compound	symmetry	theory	plasma energy [eV]	r.m.s. Fermi speed [×10⁵ m/s]	resistivity–mean free path product (ρλ) [×10⁻¹⁶ Ω m²]	min. plasma freq. [eV]	largest principal plasma frequency [eV]	product of bulk resistivity and mean free path (ρ0λ) along the optimal axis [×10⁻¹⁶ Ω m²]
Ni4Pt7	P-1	r2SCAN	4.19	3.37	11.6	3.91	4.38	10.7
tetragonal SrRh2Ga2	#129	r2SCAN	3.58	5.08	20.4	2.43	4.03	16.2
tetragonal CuAu12Zn3	#123	r2SCAN	7.29	10.7	10.2	7.27	7.30	10.1
tetragonal CaAu2ZnAl	#119	r2SCAN	6.31	8.28	10.7	5.39	6.72	9.24
hexagonal Ti5Si3	#193	r2SCAN	2.58	2.88	21.8	2.26	3.13	16.0
tetragonal ScZrCo2	#123	r2SCAN	4.98	6.10	12.3	4.93	5.00	12.1
rhombohedral Ta7V6	#166	r2SCAN	2.49	1.84	16.6	2.07	2.68	14.8
tetragonal YSc2Ga9	#123	r2SCAN	6.32	8.01	10.9	6.29	6.38	10.9
monoclinic AuSn4SeS2	#10	r2SCAN	4.17	7.44	22.8	4.01	4.27	20.3
hexagonal Y2Sc6Zr	#191	r2SCAN	2.10	1.90	22.6	1.31	3.14	10.7
monoclinic Ba4SnTeBr2	#10	r²SCAN+rVV10	0.62	2.00	279	0.50	0.79	168
Ba2Pd3AgIn4	P-4m2	r2SCAN	3.98	5.32	18.0	3.33	4.27	15.2
hexagonal Ti2CAs	#194	r2SCAN	4.17	3.70	11.2	3.72	4.95	7.43
rhombohedral Ba2MgAu6Si	#166	r2SCAN	3.77	5.77	22.3	1.96	4.41	16.8
Dy2Re3Si5	P4/mnc	r2SCAN	1.99	2.64	35.7	1.23	2.98	17.3
tetragonal CrCoRh6	#123	r2SCAN	5.67	4.28	7.05	5.66	5.67	6.94